First-principles data

| formula | symmetry | functional | refractive index at 589 nm (at 41° from b) | refractive index at 589 nm (at 30° from c) | refractive index at 589 nm (at 38° from a) |
|---|---|---|---|---|---|
| TlZnBr$_{3}$ | P1, triclinic | r2SCAN+rVV10 shifted to the HSE06 gap | 2.04 | 2.08 | 2.11 |